Simulation summary

MgScIrRh (space group F-43m); SevenNet-l3i5 (machine-learned potential); lowest optical phonon at the zone centre (negative if imaginary) 129.2 cm⁻¹
Ge2In3Ni5 (space group Cmcm); r2SCAN; interband ε2 (3 eV) 12; interband ε2 (5 eV) 12
P2Pt8Y (space group C2/m); r2SCAN; density 15.94 g/cm³; energy above competing phases -18 meV/atom; cohesive energy 5.83 eV/atom; states at Fermi level 0.40 per eV per atom
P-4m2 AlInAs2(001) [zincblende (100)] on Pa-3 PtP2(100); r2SCAN+rVV10; shortest distance across 2.37 Å
YAuAgMg (space group F-43m); PBEsol; lowest optical phonon at the zone centre (negative if imaginary) 66.61 cm⁻¹; electrons' mean free path at 300 K 5.187 nm
Ga2InSb2 (space group P-3m1); OFR2; energy of formation 0.01 eV/atom
AuRhSnS3 (space group Cmcm), at 300 K; r2SCAN; median free path (heat carriers) 7.6 nm; median speed (heat carriers) 1.9 km/s; median lifetime (heat carriers) 4.4 ps
MnO6Si2Sr (space group C2/c); r2SCAN+U; electron mass (at 22° from [10−1]) 0.41 m_e; electron mass (along b) 0.43 m_e; electron mass (at 13° from [101]) 0.44 m_e
Ba4Ir3O12Zn (space group R-3m); r2SCAN; plasma frequency 0.70 eV; rms Fermi velocity 0.61 ×10⁵ m/s; resistivity times mean free path 66.6 ×10⁻¹⁶ Ω m²; lowest plasma frequency 0.54 eV; highest plasma frequency 0.76 eV; resistivity times mean free path along best axis 57.1 ×10⁻¹⁶ Ω m²
CRhV2 (space group R3m); BEEF-vdW (remark: doubtful: it includes the strain energy of another functional's geometry); energy of formation -0.48 eV/atom
Ba2MgMoO6 (space group Fm-3m), (110) face, terminated by 2 O over Ba2MgMoO2; r2SCAN; filled surface states above valence top 0.49 eV; tensile surface stress averaged over directions 0.3 N/m
SrGeTeO6 (space group P312), Sb on Te's site, in the growth that favours it most; r2SCAN with HSE06 band edges (remark: further charges may be stable); formation energy with Fermi level at valence band top (charge +1) 2.03 eV; formation energy with Fermi level at valence band top (charge 0) 1.65 eV; formation energy with Fermi level at valence band top (charge -1) 3.55 eV
NbSn4V (space group I4/mcm); r2SCAN; sizes of spin moments (with spin-orbit coupling, Nb) 1.12 μB; sizes of spin moments (with spin-orbit coupling, V) 1.57 μB; net spin moment (with spin-orbit coupling) 0.06 μB per formula unit
AuPd3Si4Y2 (space group P-4m2); r2SCAN; states at Fermi level with spin-orbit coupling 0.34 per eV per atom
O4SeTe (space group Cc), hole self-trapping; r2SCAN; trapping energy 0.54 eV; level above valence band 1.41 eV; distortion energy 0.87 eV
Cs4H10Mg3 (space group Cmce), Ba_Cs, crystallographic site 8f, atomic coordinates (0, 0.05, 0.36); HSE06 (remark: further charges may be stable); transition level above valence band (+1/0) 3.90 eV; transition level below conduction band (+1/0) 0.37 eV
La2S6TiV (space group P21/c); r2SCAN; mean electron mass 1.90 m_e
AgO4RbS (space group P31c); r2SCAN; theoretical band gap 3.24 eV
barium calcium tungstate (space group I4/m), conduction electrons; HSE06 + spin-orbit coupling; highest power factor over relaxation time (300 K) 15 ×10¹⁰ W/(m K² s); highest power factor over relaxation time (600 K) 41 ×10¹⁰ W/(m K² s); highest power factor over relaxation time (900 K) 61 ×10¹⁰ W/(m K² s)
RuZn4Zr (space group F-43m); r2SCAN; bulk over shear modulus 1.71; longitudinal sound speed 5.62 km/s; transverse sound speed 3.22 km/s; mean sound speed 3.58 km/s; Debye temperature 438 K; minimum lattice thermal conductivity 1.1 W/(m K)
F4NiZn (space group P-1); HSE06; sizes of the largest moments within atomic spheres (Ni) 1.74 μB
ordered BaTe0.75S0.25 (space group Pmmm), absolute temperature 300 K; r2SCAN+rVV10; frequency below which heat is carried in 100 nm grains (50%) 56 cm-1; frequency below which heat is carried in 100 nm grains (90%) 93 cm-1
tetragonal strontium hafnate (space group I4/mcm), biaxial ε∥ = +1.5%, (110) plane; r2SCAN; strain normal to the (110) plane -0.735 %
olivine-type Mg2S4Sn, Sn_i; r2SCAN with HSE06 band edges (remark: further charges may be stable); zero phonon line (hole capture at charge 0) 1.92 eV; relaxation energy (hole capture at charge 0) 0.47 eV; mean phonon energy (hole capture at charge 0) 25 meV; lower bound on the Huang Rhys factor (hole capture at charge 0) 19.1; classical barrier to nonradiative capture (hole capture at charge 0) 1.11 eV; emission peak if radiative (hole capture at charge 0) 1.45 eV
yavapaiite-type BaGeO8P2; r2SCAN; rms displacement along one axis at 298 K (Ba) 0.094 Å; rms displacement along one axis at 298 K (Ge) 0.063 Å; rms displacement along one axis at 298 K (P) 0.064 Å; rms displacement along one axis at 298 K (O) 0.090 Å
C5H11NO2 (space group Pnma); HSE06; theoretical least direct gap 6.68 eV; theoretical band gap with spin-orbit coupling 6.68 eV
PbNi(SeO3)2 (space group Cmc21); HSE06; sizes of the largest moments within atomic spheres (Ni) 1.72 μB
Fr3KO8Te2 (space group P-3m1); r2SCAN; mean electron mass 0.53 m_e
potassium azide (space group R-3m), (10-10) face, 10.7-Å-thick slab; r2SCAN; surface electron affinity 1.37 eV
In2SeTe2 (space group Cc), N_Se; r2SCAN+rVV10 with HSE06 band edges; zero phonon line (electron capture at charge 0) 1.04 eV; relaxation energy (electron capture at charge 0) 0.42 eV; emission peak if radiative (electron capture at charge 0) 0.62 eV; emission width at 300 K (electron capture at charge 0) 0.37 eV
MgO3V (space group Cmcm), absolute temperature 300 K; r2SCAN+U; median free path (heat carriers) 67 nm; median speed (heat carriers) 3.9 km/s; median lifetime (heat carriers) 14 ps
In3Pt12Zn (space group P4/mmm); r2SCAN; interband ε2 (0.5 eV) 29; interband ε2 (0.75 eV) 31; interband ε2 (1 eV) 31; interband ε2 (1.25 eV) 25; interband ε2 (1.5 eV) 26; interband ε2 (2 eV) 43